Within r²SCAN+rVV10, KSrNi<sub>2</sub>N<sub>2</sub> (Pmmm) is found to have a volume of the conventional unit cell (6 atoms) of 107.6 Å³.

AuP<sub>3</sub>O<sub>8</sub> (C2/m) was studied in DFT-PBEsol, where its volume of the conventional unit cell equals 312.3 Å³ and its number of formula units Z equals 2.

Within DFT-PBEsol, CsCrTe<sub>2</sub> (R-3m) is found to have a volume of the conventional unit cell (hexagonal axes, 12 atoms) of 372.3 Å³ and a volume per atom of 31.02 Å³.

Within DFT-r2SCAN, LiFeCo2 (P4/mmm) is found to have a volume of the conventional unit cell (Z = 1) of 44.32 Å³.

Within optPBE-vdW, EuOH (R-3m) is found to have a volume of the conventional unit cell (hexagonal axes) of 250.2 Å³ and a number of formula units Z of 6.

Within DFT-r2SCAN, Li<sub>4</sub>ReRhSi<sub>2</sub> (R3m) is found to have a volume of the conventional unit cell (hexagonal axes) of 320.2 Å³ and a number of formula units Z of 3.

Within r²SCAN+rVV10, Ag<sub>4</sub>Hg<sub>3</sub>Sn<sub>2</sub>Se<sub>9</sub> (P1) is found to have a volume of the conventional unit cell of 484.7 Å³ and a number of formula units Z of 1.

Within DFT-r2SCAN, Y<sub>3</sub>CuO<sub>5</sub> (P2<sub>1</sub>/m) is found to have a volume of the conventional unit cell of 1030 Å³, a number of atoms in the cell of 72 and a volume per atom of 14.31 Å³.

Within DFT (LDA), B2 ScCu (Pm-3m) is found to have a volume of the conventional unit cell (Z = 1) of 31.93 Å³.

Within DFT-r2SCAN, Mo<sub>3</sub>BN<sub>5</sub> (Cm) is found to have a volume of the conventional unit cell of 1175 Å³ and a number of formula units Z of 12.

Within DFT-PBEsol, rock-salt MnSe (remark: not the ground state) is found to have a volume of the conventional unit cell (Z = 4) of 143.4 Å³.

TaRhAu (I4mm) was studied in DFT-r2SCAN, where its volume of the conventional unit cell equals 98.02 Å³ and its number of formula units Z equals 2.

Within optB88-vdW, Ta<sub>2</sub>TiAl<sub>9</sub> (Fmmm) is found to have a volume of the conventional unit cell of 764.2 Å³ and a number of formula units Z of 4.

BaZnBiF (P4/nmm) was studied in DFT-PBEsol, where its volume of the conventional unit cell (8 atoms) equals 193.5 Å³.

Li<sub>2</sub>MgSnS<sub>4</sub> (Pc) was studied in DFT-r2SCAN, where its volume of the conventional unit cell equals 355.9 Å³ and its number of formula units Z equals 2.

LaZn5P (P4/mmm) was studied in r²SCAN+SOC, where its volume of the conventional unit cell equals 140.0 Å³ and its number of formula units Z equals 1.